Computed values

Na2Mn3SiO6 in P31m was studied in r2SCAN+U, where its μ₀M (noncollinearity allowed) equals 0.00 T and its net moment per magnetic atom from an unconstrained noncollinear calculation equals 0.00 μB. FeSc2AlO6 in P-6m2 was studied in r2SCAN+U, where its μ₀M (noncollinearity allowed) equals 0.00 T and its net moment per magnetic atom from an unconstrained noncollinear calculation equals 0.00 μB.